{"formula": "IrNa4O4", "sg": "#12", "xc": "MACE-MPA-0 (machine-learned potential)", "conventional cell volume (18 atoms) [Å³]": 269.4, "volume per atom [Å³]": 14.97}
{"formula": "BaCu2Sn2", "sg": "#139", "xc": "r2SCAN", "conventional cell volume (10 atoms) [Å³]": 239.3, "volume per atom [Å³]": 23.93}
{"formula": "VO", "sg": "C2/m", "xc": "r2SCAN", "conventional cell volume [Å³]": 116.8, "number of atoms in the cell": 12}
{"formula": "Al3Pt2Ti", "sg": "#224", "xc": "r2SCAN", "conventional cell volume (12 atoms) [Å³]": 211.8}